Simulation summary

At the HSE06 level, orthorhombic cesium rubidium thallium chloride Cs3RbTl2Cl10 (space group Pmm2, no. 25) shows a volume of the conventional unit cell (16 atoms) of 606.7 Å³ and a volume per atom of 37.92 Å³.

At the r²SCANh level, NaLiAl2S4 (space group Pc) shows a volume of the conventional unit cell of 343.8 Å³, a number of formula units Z of 2 and a volume per atom of 21.49 Å³.

At the r2SCAN level, Nb5Ge3 (space group I4/mcm) shows a volume of the conventional unit cell (32 atoms) of 537.6 Å³.

At the PBEsol level, orthorhombic Pd2Sn intermetallic (space group Cmc2_1, no. 36) shows a volume of the conventional unit cell of 402.8 Å³, a number of formula units Z of 8 and a volume per atom of 16.78 Å³.

According to PET-OMAD-S (machine-learned potential), InGaPSb (space group P3m1) has a volume of the conventional unit cell (4 atoms) of 107.4 Å³ and a volume per atom of 26.85 Å³.

According to r²SCAN+rVV10, orthorhombic LaCe3O4Br4 (space group Amm2, no. 38) has a volume of the conventional unit cell (Z = 2) of 499.2 Å³ and a volume per atom of 20.80 Å³.

At the PBEsol level, trigonal scandium indium tungsten oxide ScInW2O8 (space group P-3m1, no. 164) shows a volume of the conventional unit cell (Z = 1) of 213.4 Å³.

According to r²SCAN+rVV10, rhombohedral Zn4Se3S (space group R3m, no. 160) has a volume of the conventional unit cell (hexagonal axes) of 519.8 Å³ and a number of formula units Z of 3.

According to PET-OMat-S (machine-learned potential), trigonal FeCoIn intermetallic (space group P3m1, no. 156) has a volume of the conventional unit cell of 84.77 Å³, a number of atoms in the cell of 6 and a volume per atom of 14.13 Å³.

At the PBEsol level, Zr2TiPt4Si4 (space group Immm) shows a volume of the conventional unit cell (Z = 2) of 347.6 Å³.

At the PET-MAD-S 1.6 (machine-learned potential) level, tetragonal potassium copper sulfide K3CuS2 (space group I4_1/amd, no. 141) shows a volume of the conventional unit cell (48 atoms) of 1370 Å³.

According to r²SCAN+rVV10, Ag6GeO4(SeO4) (space group I41/amd) has a volume of the conventional unit cell of 899.8 Å³ and a number of formula units Z of 4.

At the MACE-MPA-0 (machine-learned potential) level, cubic lutetium lead oxide Lu2Pb2O7 (space group Fd-3m, no. 227) shows a volume of the conventional unit cell (Z = 8) of 1184 Å³.

At the PBEsol level, hexagonal potassium zirconium fluoride K2ZrF6 (space group P-62m, no. 189) shows a volume of the conventional unit cell (9 atoms) of 123.6 Å³ and a volume per atom of 13.73 Å³.

At the PBE level, B2 CoAl (space group Pm-3m) shows a volume of the conventional unit cell of 23.20 Å³ and a number of formula units Z of 1.

At the revPBE level, hcp Ti shows a volume of the conventional unit cell (2 atoms) of 35.52 Å³.

At the PET-OMat-S (machine-learned potential) level, tetragonal MgZn2S2Se (space group I-4m2, no. 119) shows a volume of the conventional unit cell of 267.5 Å³ and a number of formula units Z of 2.

At the r2SCAN level, Hf4NbN4 (space group I4/m) shows a volume of the conventional unit cell (18 atoms) of 226.1 Å³.

According to PBEsol, cubic molybdenum manganese iridium germanide MoMnIrGe (space group F-43m, no. 216) (remark: doubtful) has a volume of the conventional unit cell of 218.6 Å³ and a number of atoms in the cell of 16.

At the HSE06 level, cubic AgYScAl intermetallic (space group F-43m, no. 216) shows a volume of the conventional unit cell (16 atoms) of 355.0 Å³.

According to optB86b-vdW, trigonal TiTl2 intermetallic (space group P-3m1, no. 164) has a volume of the conventional unit cell of 69.24 Å³ and a number of formula units Z of 1.

According to PBE, tetragonal indium scandium gallium nitride InSc2GaN4 (space group I-4m2, no. 119) has a volume of the conventional unit cell of 184.8 Å³ and a number of formula units Z of 2.

According to SevenNet-l3i5 (machine-learned potential), cubic manganese cobalt sulfide MnCoS (space group F-43m, no. 216) has a volume of the conventional unit cell (12 atoms) of 160.7 Å³.

At the r2SCAN level, trigonal Hg4Zn2S3Se3 (space group P3m1, no. 156) shows a volume of the conventional unit cell of 305.3 Å³ and a number of atoms in the cell of 12.

According to r²SCAN+D3(BJ), fcc Ar (space group Fm-3m, no. 225) (remark: doubtful) has a volume of the conventional unit cell of 148.5 Å³ and a number of atoms in the cell of 4.

According to HSE06+D3, rhombohedral ThHOCl (space group R-3m, no. 166) has a volume of the conventional unit cell (hexagonal axes, 24 atoms) of 386.4 Å³.

According to r2SCAN, monoclinic gold scandium tungsten oxide AuScW2O8 (space group C2/c, no. 15) has a volume of the conventional unit cell (Z = 4) of 604.8 Å³.

At the r²SCAN+rVV10 level, orthorhombic GaTiSbO6 (space group P2_12_12_1, no. 19) shows a volume of the conventional unit cell (Z = 4) of 382.7 Å³.

At the SOGGA level, HgS (space group Cmc21) shows a volume of the conventional unit cell (8 atoms) of 201.5 Å³.

According to r2SCAN, cubic Ce6Pd16Al7 intermetallic (space group Fm-3m, no. 225) has a volume of the conventional unit cell of 2088 Å³ and a number of atoms in the cell of 116.

According to r2SCAN, Ca2SrWO6 (space group C2/m) has a volume of the conventional unit cell (20 atoms) of 280.6 Å³.

According to r²SCAN+rVV10, orthorhombic lead cadmium selenide PbCdSe2 (space group Pnma, no. 62) has a volume of the conventional unit cell (16 atoms) of 434.2 Å³.